Calculated properties

[r2SCAN+rVV10] Rb5K2Ag8V5O20 (space group C2): net moment = 0.00 μB per formula unit
[r2SCAN+rVV10] Cu3ScS3 (space group R-3): magnetic moment per formula unit = 0.00 μB
[hybrid DFT (HSE06)] CuBeN (space group I4/mmm): magnetic moment = 0.00 μB/formula unit
[DFT (r2SCAN)] Pt2SnSi2 (space group P63/mmc): magnetic moment per formula unit = 0.00 μB
[DFT (r2SCAN)] Ti6MnGe (space group Pmmn): magnetic moment = 0.00 μB per formula unit
[r2SCAN+rVV10] RbMgNbO4 (space group P2_1/m): net magnetic moment per formula unit = 0.00 μB
[DFT (r2SCAN)] Tm3Ir (space group Pnma) (remark: 4f moments left out): magnetic moment = 0.00 μB per formula unit
[r2SCAN+U] CuMgMn4O8 (space group P1): magnetic moment = 7.0 μB per formula unit
[DFT (r2SCAN)] PrRuGe (space group P4/nmm) (remark: 4f moments left out): net magnetic moment = 0.00 μB per formula unit
[DFT (r2SCAN)] SrSb2S2 (space group C2/m): total magnetic moment per formula unit = 0.00 μB
[DFT (r2SCAN)] V2Be3Si (space group R-3m): magnetic moment = 0.00 μB/formula unit
[r2SCAN+U] RbCrICl2 (space group Pc): total magnetic moment = 4.0 μB per formula unit